Crystal  Space group  Functional  Result
Cs4HF3  Pm-3m  r²SCAN+rVV10  unit cell volume (8 atoms) 215.8 Å³
NiAs-type MoN  -  LDA  cell volume V 38.77 Å³; number of atoms in the cell 4; volume per atom 9.693 Å³
CsYHgS$_{3}$  Cmcm, no. 63  MACE-MPA-0 (machine-learned potential)  cell volume V 721.7 Å³; number of atoms in the cell 24
ZrTi$_{4}$N$_{2}$  R$\bar{3}$m, no. 166  r²SCAN  conventional cell volume (hexagonal axes, Z = 3) 292.5 Å³
VRuNi$_{2}$  P4/mmm, no. 123  MACE-MPA-0 (machine-learned potential)  unit cell volume (Z = 1) 48.56 Å³
Hf$_{2}$Zr$_{2}$GeO$_{10}$  R$\bar{3}$m, no. 166  MACE-MPA-0 (machine-learned potential)  cell volume (hexagonal axes) 485.9 Å³; number of atoms in the cell 45
La$_{3}$Ge$_{2}$Si$_{2}$  C2/m, no. 12  r²SCAN  conventional cell volume (Z = 2) 350.7 Å³
Fe$_{2}$PtPdNi$_{8}$  Pm, no. 6  EAM (force field)  unit cell volume (12 atoms) 138.4 Å³; volume per atom 11.53 Å³
BaAg$_{2}$SnS$_{3}$Se  P1, no. 1  SOGGA  unit cell volume 195.8 Å³; number of atoms in the cell 8; volume per atom 24.48 Å³
BaTi2F11  Ima2  r²SCAN  cell volume V 981.1 Å³; number of atoms in the cell 56
GdHg$_{3}$  P6$_{3}$/mmc, no. 194  r²SCAN  unit-cell volume 190.6 Å³; number of atoms in the cell 8; volume per atom 23.82 Å³
Cd$_{3}$HgSb$_{4}$As$_{3}$P  R3m, no. 160  GGA-PBEsol  cell volume V (hexagonal axes) 863.5 Å³; number of formula units Z 3
CsHfF$_{5}$  Pnma, no. 62  r²SCAN  unit cell volume (28 atoms) 541.2 Å³; volume per atom 19.33 Å³
TiNb$_{6}$Al  Amm2, no. 38  r²SCAN  cell volume V (16 atoms) 282.4 Å³; volume per atom 17.65 Å³
Ca$_{4}$PSe$_{2}$Cl  I4/mmm, no. 139  MACE-MPA-0 (machine-learned potential)  unit-cell volume 417.7 Å³; number of formula units Z 2
Ga$_{7}$AlSb$_{2}$PAs$_{5}$  Pm, no. 6  GGA-PBEsol  cell volume V 380.4 Å³; number of formula units Z 1